Task: estimate the r2SCAN meta-GGA result for Ni₃Te₂ (No. 11).
Answer: stiffness matrix element C44 30.1 GPa, stiffness matrix element C55 38.3 GPa, stiffness matrix element C66 36.9 GPa, stiffness matrix element C15 -8.1 GPa, stiffness matrix element C25 -7.6 GPa and stiffness matrix element C35 -9.4 GPa

Task: estimate the r2SCAN meta-GGA result for Mn₂Pd₃Pt₃ (No. 47).
Answer: stiffness matrix element C44 91.2 GPa, stiffness matrix element C55 85.0 GPa and stiffness matrix element C66 99.0 GPa

Q: What does r²SCAN+rVV10 give for C₁₄H₁₃Ag₂NO₅P₂ (No. 2)?
A: The stiffness matrix element C24 is -2.0 GPa, the stiffness matrix element C25 is 2.1 GPa, the stiffness matrix element C26 is 2.1 GPa, the stiffness matrix element C34 is 3.4 GPa, the stiffness matrix element C35 is -2.2 GPa and the stiffness matrix element C36 is 0.3 GPa.

Q: What does r2SCAN meta-GGA give for ScZr2Ag (Pmma)?
A: The stiffness matrix element C44 is 42.6 GPa, the stiffness matrix element C55 is 16.6 GPa and the stiffness matrix element C66 is 31.7 GPa.

Q: What does r²SCAN+rVV10 give for Sr₂NiGa (No. 160)?
A: The stiffness matrix element C11 is 45.0 GPa, the stiffness matrix element C12 is 33.3 GPa, the stiffness matrix element C13 is 12.9 GPa, the stiffness matrix element C33 is 35.5 GPa, the stiffness matrix element C44 is 4.8 GPa and the stiffness matrix element C14 is 1.9 GPa.

Task: estimate the r2SCAN meta-GGA result for Sc₆PdBi₂ (No. 189).
Answer: stiffness matrix element C11 127 GPa, stiffness matrix element C12 47.6 GPa, stiffness matrix element C13 52.0 GPa, stiffness matrix element C33 99.9 GPa and stiffness matrix element C44 47.2 GPa

Task: estimate the r2SCAN meta-GGA result for Ta₂WMo₂Si₃ (No. 72).
Answer: stiffness matrix element C11 468 GPa, stiffness matrix element C12 164 GPa, stiffness matrix element C13 150 GPa, stiffness matrix element C22 458 GPa, stiffness matrix element C23 144 GPa and stiffness matrix element C33 405 GPa

Q: What does r2SCAN meta-GGA give for HfZr₃N (No. 221)?
A: The stiffness matrix element C11 is 219 GPa, the stiffness matrix element C12 is 103 GPa and the stiffness matrix element C44 is 93.2 GPa.

Task: estimate the r2SCAN meta-GGA result for LaMnN3 (P-1).
Answer: stiffness matrix element C11 226 GPa, stiffness matrix element C12 62.2 GPa, stiffness matrix element C13 91.7 GPa, stiffness matrix element C22 176 GPa, stiffness matrix element C23 55.6 GPa and stiffness matrix element C33 202 GPa

Task: estimate the r2SCAN meta-GGA result for Hf₄InAlC₂ (No. 164).
Answer: stiffness matrix element C11 301 GPa, stiffness matrix element C12 67.2 GPa, stiffness matrix element C13 67.6 GPa, stiffness matrix element C33 268 GPa, stiffness matrix element C44 99.5 GPa and stiffness matrix element C14 -0.4 GPa

Task: estimate the r2SCAN meta-GGA result for SrCaHf2O6 (Pmc21).
Answer: stiffness matrix element C11 309 GPa, stiffness matrix element C12 94.7 GPa, stiffness matrix element C13 93.1 GPa, stiffness matrix element C22 281 GPa, stiffness matrix element C23 120 GPa and stiffness matrix element C33 298 GPa

Q: What does r2SCAN meta-GGA give for Dy2FeGa8 (P4/mmm)?
A: The stiffness matrix element C11 is 158 GPa, the stiffness matrix element C12 is 30.5 GPa, the stiffness matrix element C13 is 47.1 GPa, the stiffness matrix element C33 is 157 GPa, the stiffness matrix element C44 is 50.5 GPa and the stiffness matrix element C66 is 44.9 GPa.

Q: What does r²SCAN+rVV10 give for La₅Zn₂O₂ (No. 46)?
A: The stiffness matrix element C11 is 84.2 GPa, the stiffness matrix element C12 is 49.4 GPa, the stiffness matrix element C13 is 44.1 GPa, the stiffness matrix element C22 is 85.5 GPa, the stiffness matrix element C23 is 43.7 GPa and the stiffness matrix element C33 is 86.9 GPa.

Task: estimate the r²SCAN+rVV10 result for Ca₃TeSe₂ (No. 164).
Answer: stiffness matrix element C11 91.0 GPa, stiffness matrix element C12 24.7 GPa, stiffness matrix element C13 31.8 GPa, stiffness matrix element C33 84.2 GPa, stiffness matrix element C44 40.7 GPa and stiffness matrix element C14 9.5 GPa

Task: estimate the r2SCAN meta-GGA result for Y₂Pt₂Si₃ (No. 63).
Answer: stiffness matrix element C44 87.2 GPa, stiffness matrix element C55 76.3 GPa and stiffness matrix element C66 79.5 GPa

Task: estimate the r2SCAN meta-GGA result for Sr₆GaSi₂ (No. 71).
Answer: stiffness matrix element C44 16.2 GPa, stiffness matrix element C55 13.7 GPa and stiffness matrix element C66 19.9 GPa

Task: estimate the r2SCAN meta-GGA result for Ti₄VRu₅ (No. 123).
Answer: stiffness matrix element C11 433 GPa, stiffness matrix element C12 115 GPa, stiffness matrix element C13 140 GPa, stiffness matrix element C33 442 GPa, stiffness matrix element C44 96.6 GPa and stiffness matrix element C66 94.7 GPa

Q: What does r²SCAN+rVV10 give for Ba5RhBi2 (Pbam)?
A: The stiffness matrix element C11 is 35.4 GPa, the stiffness matrix element C12 is 16.6 GPa, the stiffness matrix element C13 is 23.0 GPa, the stiffness matrix element C22 is 51.0 GPa, the stiffness matrix element C23 is 21.1 GPa and the stiffness matrix element C33 is 56.4 GPa.

Q: What does r2SCAN meta-GGA give for YRhAg2 (I4/mmm)?
A: The stiffness matrix element C11 is 155 GPa, the stiffness matrix element C12 is 126 GPa, the stiffness matrix element C13 is 77.9 GPa, the stiffness matrix element C33 is 149 GPa, the stiffness matrix element C44 is 51.6 GPa and the stiffness matrix element C66 is 77.7 GPa.

Q: What does r2SCAN meta-GGA give for NiCu₃ (No. 65)?
A: The stiffness matrix element C11 is 286 GPa, the stiffness matrix element C12 is 161 GPa, the stiffness matrix element C13 is 95.5 GPa, the stiffness matrix element C22 is 220 GPa, the stiffness matrix element C23 is 165 GPa and the stiffness matrix element C33 is 279 GPa.

Task: estimate the r2SCAN meta-GGA result for NdPO4 (P6222).
Answer: stiffness matrix element C11 176 GPa, stiffness matrix element C12 63.0 GPa, stiffness matrix element C13 59.7 GPa, stiffness matrix element C33 252 GPa and stiffness matrix element C44 42.9 GPa

Q: What does r2SCAN meta-GGA give for ScRuIrAl (No. 216)?
A: The stiffness matrix element C11 is 328 GPa, the stiffness matrix element C12 is 130 GPa and the stiffness matrix element C44 is 81.8 GPa.

Q: What does r²SCAN+U give for Na₃LiMn₂O₆ (No. 12)?
A: The stiffness matrix element C11 is 266 GPa, the stiffness matrix element C12 is 65.8 GPa, the stiffness matrix element C13 is 46.9 GPa, the stiffness matrix element C22 is 267 GPa, the stiffness matrix element C23 is 48.8 GPa and the stiffness matrix element C33 is 234 GPa.

Q: What does r²SCAN+U give for SrSnVO5 (C2/c) (remark: elastically unstable)?
A: The stiffness matrix element C44 is 7.3 GPa, the stiffness matrix element C55 is 64.3 GPa, the stiffness matrix element C66 is 29.0 GPa, the stiffness matrix element C15 is 38.3 GPa, the stiffness matrix element C25 is 5.4 GPa and the stiffness matrix element C35 is -12.1 GPa.

Q: What does r2SCAN meta-GGA give for Co₂Rh₃ (No. 12)?
A: The stiffness matrix element C11 is 405 GPa, the stiffness matrix element C12 is 112 GPa, the stiffness matrix element C13 is 146 GPa, the stiffness matrix element C22 is 398 GPa, the stiffness matrix element C23 is 170 GPa and the stiffness matrix element C33 is 337 GPa.

Q: What does r2SCAN meta-GGA give for Zr₃RhPt₂Zn₂Al (No. 38)?
A: The stiffness matrix element C44 is 49.0 GPa, the stiffness matrix element C55 is 69.4 GPa and the stiffness matrix element C66 is 72.9 GPa.

Task: estimate the r2SCAN meta-GGA result for Sc₅HfAl₄ (No. 123).
Answer: stiffness matrix element C11 116 GPa, stiffness matrix element C12 54.3 GPa, stiffness matrix element C13 77.5 GPa, stiffness matrix element C33 86.3 GPa, stiffness matrix element C44 96.4 GPa and stiffness matrix element C66 81.3 GPa

Task: estimate the r²SCAN+rVV10 result for AgIn₄SbSe₈ (No. 160).
Answer: stiffness matrix element C11 85.9 GPa, stiffness matrix element C12 49.6 GPa, stiffness matrix element C13 45.6 GPa, stiffness matrix element C33 82.1 GPa, stiffness matrix element C44 11.7 GPa and stiffness matrix element C14 8.5 GPa

Task: estimate the r²SCAN+rVV10 result for Y₅BiSe₅ (No. 12).
Answer: stiffness matrix element C46 -1.3 GPa

Task: estimate the r2SCAN meta-GGA result for Ti₃Nb₂Rh₂ (No. 139).
Answer: stiffness matrix element C11 247 GPa, stiffness matrix element C12 175 GPa, stiffness matrix element C13 122 GPa, stiffness matrix element C33 283 GPa, stiffness matrix element C44 59.1 GPa and stiffness matrix element C66 56.5 GPa

Q: What does r2SCAN meta-GGA give for ErFe₆Ge₆ (No. 191)?
A: The stiffness matrix element C11 is 244 GPa, the stiffness matrix element C12 is 70.2 GPa, the stiffness matrix element C13 is 55.0 GPa, the stiffness matrix element C33 is 328 GPa and the stiffness matrix element C44 is 66.0 GPa.

Q: What does r2SCAN meta-GGA give for Ca₂PtSnO₆ (No. 14)?
A: The stiffness matrix element C46 is -4.4 GPa.